DFT results

Fe6MgSn6 [P6/mmm] | r²SCAN | wavelength (dip in reflectance) 420 nm | reflectance (dip in reflectance) 50 %
K2MgHfTe4 [P2/m] | HSE06 | calculated band gap 1.0 eV
NTi3 [R-3c] | r²SCAN | interband ε2 (0.5 eV) 33 | interband ε2 (0.75 eV) 35 | interband ε2 (1 eV) 33 | interband ε2 (1.25 eV) 31 | interband ε2 (1.5 eV) 25 | interband ε2 (2 eV) 22
MgBr2·H2O [Pnma] | r2SCAN+rVV10 | calculated band gap 5.2 eV
Mg2Ni3Zn [R-3m] | r²SCAN | reflectance (450 nm) 43 % | reflectance (550 nm) 61 % | reflectance (633 nm) 69 % | reflectance (650 nm) 69 %
Ir4Rh [R-3m] | r²SCAN | elastic constant (C11) 687 GPa | elastic constant (C12) 213 GPa | elastic constant (C13) 184 GPa | elastic constant (C33) 703 GPa | elastic constant (C44) 202 GPa | elastic constant (C14) -40.2 GPa
AuSe3Te4Y8 [R-3m] | r2SCAN+rVV10 | unscreened plasma energy of free electrons 2.73 eV | least unscreened plasma energy over polarisations 2.35 eV | lowest plasmon 15.77 eV | sunlight absorbed by an opaque piece 56 % | daylight through a 10 nm film 56 % | width of hyperbolic range 0.00 eV
AlGa3N4(010) [wurtzite (11-20)] on a MnTiO3(01-12) substrate | r2SCAN+rVV10 with HSE06 band edges | valence offset (film less substrate) -0.31 eV | conduction offset (film less substrate) 0.07 eV